Calculated properties

According to r2SCAN+rVV10, TaPt3Se8 (#12) has a volume of the unit cell of 535.1 Å³ and a number of formula units Z of 2. At the SevenNet-l3i5 (machine-learned potential) level, CuSbF6 (#225) shows a volume of the unit cell (Z = 4) of 538.3 Å³. At the DFT-LDA level, IrCuAl2 (#123) shows a volume of the unit cell of 51.66 Å³ and a number of atoms in the cell of 4. At the DFT (PBEsol) level, arsenopyrite-type FeAsTe shows a volume of the unit cell (Z = 4) of 208.5 Å³. At the rev-vdW-DF2 level, PbBiTe3 (P-31m) shows a volume of the unit cell (Z = 2) of 364.1 Å³ and a volume per atom of 36.41 Å³. According to DFT-LDA, RhZn7 (#225) has a volume of the unit cell (32 atoms) of 416.2 Å³. At the PBE+D3(BJ) level, cubic InN shows a volume of the unit cell of 126.4 Å³, a number of atoms in the cell of 8 and a volume per atom of 15.80 Å³. According to r2SCAN meta-GGA, CaTaN2 (#227) has a volume of the unit cell (64 atoms) of 768.0 Å³. At the r2SCAN meta-GGA level, MgSe (#225) shows a volume of the unit cell (Z = 32) of 1811 Å³. At the SevenNet-l3i5 (machine-learned potential) level, Mg3CuO4 (#221) shows a volume of the unit cell (Z = 1) of 76.56 Å³ and a volume per atom of 9.570 Å³. At the r2SCAN meta-GGA level, Ca2PdScO6 (#14) shows a volume of the unit cell of 236.8 Å³, a number of atoms in the cell of 20 and a volume per atom of 11.84 Å³. At the MACE-MPA-0 (machine-learned potential) level, Ti2Cr2CN3 (#166) shows a volume of the unit cell (hexagonal axes, 24 atoms) of 213.4 Å³. According to r2SCAN+rVV10, SnGeO4 (Cmmm) has a volume of the unit cell of 127.8 Å³, a number of formula units Z of 2 and a volume per atom of 10.65 Å³. According to PET-OMAD-S+D3(BJ) (machine-learned potential), ordered SnSe1.75S0.25 (#156) (remark: doubtful: it relaxed to a cell whose proportions differ from the given one's by over 8%) has a volume of the unit cell (12 atoms) of 277.1 Å³. At the r2SCAN meta-GGA level, Ba2AuAl (#11) shows a volume of the unit cell of 285.0 Å³ and a number of formula units Z of 2. At the r2SCAN+rVV10 level, Na3LaI6 (C2) shows a volume of the unit cell of 778.6 Å³ and a number of atoms in the cell of 20.